{"formula": "Pd2US4", "sg": "I41/a", "xc": "DFT-HSE06", "computed energy gap [eV]": 1.57}
{"formula": "La3As5O12", "sg": "R3", "case": "(4-3-11) surface", "xc": "DFT-r2SCAN", "E_surf [J m-2]": 0.58}
{"formula": "Cs₆V₃Br₁₄", "sg": "P3", "xc": "r²SCAN+U+rVV10", "T_Curie [K]": 1.9, "mean-field transition temperature TMF [K]": 2.4, "paramagnetic Curie temperature θp [K]": 2.2, "bandwidth of the spin-wave dispersion [meV]": 1.1}
{"formula": "K₃GdI₆", "sg": "C2", "xc": "r²SCAN+rVV10", "occupied I 5p band centre relative to the VBM [eV]": -0.89}
{"formula": "BiCuOSe", "sg": "P4/nmm", "xc": "r²SCAN+D4", "computed energy gap [eV]": 0.60, "expt.": "band gap = 0.8 eV (ZrSiCuAs type, indirect)"}
{"formula": "LaY₂Fe₉", "sg": "R3̄m", "xc": "DFT-r2SCAN", "La local moment [μ_B]": -0.37, "Y local moment [μ_B]": -0.53}
{"formula": "NiTi₇N₈", "sg": "Fm3̄m", "xc": "DFT-r2SCAN", "remark": "the magnetic order is undecided", "largest atom-resolved magnetic moment [μ_B]": 1.50, "Js [T]": 0.21, "magnitude of the spin polarisation P at the Fermi energy [%]": 0.00, "E(lowest non-FM order) − E(FM) [meV per magnetic atom]": 1}
{"formula": "K₃Tl₃ZnF₈", "sg": "R3̄m", "xc": "DFT-r2SCAN", "effective mass of holes in the a–b plane [m_0]": 13, "mh* (∥ c) [m_0]": 12}
{"formula": "HfZrO₄", "sg": "P2₁/c", "xc": "DFT-r2SCAN", "E_f [eV/atom]": -3.72}
{"formula": "MgPb3S3Se", "sg": "Cm", "case": "(010) surface, 4.1 Å film", "xc": "MACE-MPA-0 (machine-learned potential)", "E_surf [J m-2]": 0.16}
{"formula": "TiGeO₄", "sg": "Cmmm", "case": "Hᵢ center", "xc": "r²SCAN with HSE06 band edges", "remark": "further charges may be stable", "number of unpaired electrons in the +1 charge state": 0.00, "number of unpaired electrons in the 0 charge state": 1}
{"formula": "fcc platinum(100)/tetragonal Zr₅Te₄(110) junction", "xc": "r²SCAN+rVV10", "work of separation [J m-2]": 2.80, "shortest distance across the interface [Å]": 2.52, "work function difference (Pt minus Zr₅Te₄) [eV]": 2.22}
{"formula": "Y₂Sb", "sg": "I4/mmm", "xc": "r²SCAN+rVV10", "λ_dip (reflectance) [nm]": 550, "reflectance at the dip [%]": 33}
{"formula": "FeIn₂Se₄", "sg": "I4̄2m", "xc": "r²SCAN+rVV10", "rms vibrational amplitude of iron along a single axis at T = 0 K [Å]": 0.050, "rms vibrational amplitude of indium along a single axis at T = 0 K [Å]": 0.042, "rms vibrational amplitude of selenium along a single axis at T = 0 K [Å]": 0.046}
{"formula": "Ni₃Pt", "sg": "C2/m", "xc": "DFT-r2SCAN", "plasma frequency ωp [eV]": 6.09, "√⟨v_F²⟩ [×10⁵ m/s]": 4.83, "ρ0 × λ [×10⁻¹⁶ Ω m²]": 7.53, "smallest principal plasma frequency [eV]": 5.10, "maximum plasma energy ħω_p [eV]": 6.87, "ρ × λ (best axis) [×10⁻¹⁶ Ω m²]": 6.17}
{"formula": "CsAg", "sg": "Pm3̄m", "xc": "DFT-r2SCAN", "mass per unit volume [g/cm3]": 4.58, "energy above the convex hull of competing phases [meV/atom]": 106, "cohesive energy (E_coh) [eV/atom]": 1.67, "total density of states (TDOS) at EF [per eV per atom]": 0.03}